First-principles data

Within DFT-PBE, bismuth arsenide (space group P6_3/mmc) is found to have a cell volume V of 112.0 Å³ and a number of atoms in the cell of 4.
AgRuO5P (space group P2_12_12_1) was studied in HSE06+D3, where its cell volume V equals 369.3 Å³, its number of atoms in the cell equals 32 and its volume per atom equals 11.54 Å³.